Computed values

Zn3Mg6Sr2 (space group P-62m) by r2SCAN -> intraband plasma frequency 4.67 eV, root mean square (RMS) electron velocity on the Fermi surface 5.72 ×10⁵ m/s, ρ0λ product 14.2 ×10⁻¹⁶ Ω m², plasma frequency along the direction where it is lowest 3.94 eV, Drude plasma energy (maximum over directions) 5.86 eV, ρλ product along the best axis 10.2 ×10⁻¹⁶ Ω m²
Ru3La2 (space group Cmce) by r2SCAN -> intraband plasma frequency 2.64 eV, root mean square (RMS) electron velocity on the Fermi surface 3.63 ×10⁵ m/s, ρ0λ product 28.5 ×10⁻¹⁶ Ω m², plasma frequency along the direction where it is lowest 1.03 eV, Drude plasma energy (maximum over directions) 3.31 eV, ρλ product along the best axis 19.1 ×10⁻¹⁶ Ω m²
In4Ba5 (space group C2/m) by r2SCAN -> intraband plasma frequency 1.99 eV, root mean square (RMS) electron velocity on the Fermi surface 2.97 ×10⁵ m/s, ρ0λ product 38.9 ×10⁻¹⁶ Ω m², plasma frequency along the direction where it is lowest 1.82 eV, Drude plasma energy (maximum over directions) 2.28 eV, ρλ product along the best axis 32.8 ×10⁻¹⁶ Ω m²
AuRuBa2N (space group P4/mmm) by r²SCAN+rVV10 -> intraband plasma frequency 4.19 eV, root mean square (RMS) electron velocity on the Fermi surface 6.47 ×10⁵ m/s, ρ0λ product 19.0 ×10⁻¹⁶ Ω m², plasma frequency along the direction where it is lowest 2.61 eV, Drude plasma energy (maximum over directions) 6.25 eV, ρλ product along the best axis 9.19 ×10⁻¹⁶ Ω m²
TlNd3 (space group Pm-3m) by r2SCAN -> intraband plasma frequency 3.01 eV, root mean square (RMS) electron velocity on the Fermi surface 3.46 ×10⁵ m/s, ρ0λ product 20.5 ×10⁻¹⁶ Ω m², spin polarization P of the electric current 7 %
Pd2SrGeSi (space group I4mm) by r2SCAN -> intraband plasma frequency 5.35 eV, root mean square (RMS) electron velocity on the Fermi surface 6.32 ×10⁵ m/s, ρ0λ product 11.3 ×10⁻¹⁶ Ω m², plasma frequency along the direction where it is lowest 5.24 eV, Drude plasma energy (maximum over directions) 5.57 eV, ρλ product along the best axis 10.9 ×10⁻¹⁶ Ω m²
TiCuAuAl (space group F-43m) by r2SCAN -> intraband plasma frequency 4.41 eV, root mean square (RMS) electron velocity on the Fermi surface 5.02 ×10⁵ m/s, ρ0λ product 13.0 ×10⁻¹⁶ Ω m²
Au2UKSb2 (space group P-3m1) by r²SCAN+rVV10 -> intraband plasma frequency 1.63 eV, root mean square (RMS) electron velocity on the Fermi surface 3.76 ×10⁵ m/s, ρ0λ product 73.5 ×10⁻¹⁶ Ω m², plasma frequency along the direction where it is lowest 0.24 eV, Drude plasma energy (maximum over directions) 1.98 eV, ρλ product along the best axis 49.6 ×10⁻¹⁶ Ω m²